1. AgAuZnGeTe$_{4}$ (space group #82): DFT (PBEsol) average DOS within approximately ±0.2 eV of the Fermi level 0.166 states/eV per atom
2. MgFe2SiP (space group I4mm): r2SCAN meta-GGA average DOS within approximately ±0.2 eV of the Fermi level 0.714 states/eV per atom
3. Sr$_{4}$Cd$_{5}$La (space group #123): r2SCAN+rVV10 average DOS within approximately ±0.2 eV of the Fermi level 0.755 states/eV per atom
4. Zr$_{2}$Al (space group #140), uniaxial strain ε = +1.5% along [100]: rSCAN average DOS within approximately ±0.2 eV of the Fermi level 1.072 states/eV per atom
5. LaPdBi$_{2}$ (space group #129): DFT (PBEsol) average DOS within approximately ±0.2 eV of the Fermi level 0.638 states/eV per atom
6. BaZn (space group #221): HISS average DOS within approximately ±0.2 eV of the Fermi level 0.698 states/eV per atom, average band velocity magnitude at E$_{F}$ 6.410 10⁵ m/s
7. IrMnTe$_{4}$ (space group #10): vdW-DF-cx average DOS within approximately ±0.2 eV of the Fermi level 0.459 states/eV per atom, spin polarization ratio near the Fermi energy 0.02 %, largest on-site spin moment 3.425 Bohr magnetons
8. TaNbWCu (space group #99): optB88-vdW average DOS within approximately ±0.2 eV of the Fermi level 0.882 states/eV per atom, average band velocity magnitude at E$_{F}$ 3.189 10⁵ m/s